Calculated properties

| Crystal | Method | Result |
|---|---|---|
| corundum-type Mg₄Ta₂O₉ | r2SCAN+rVV10 | magnetic moment 0.00 μB/formula unit |
| NiAs-type chromium monoselenide | r2SCAN | net magnetic moment 4.0 μB/formula unit |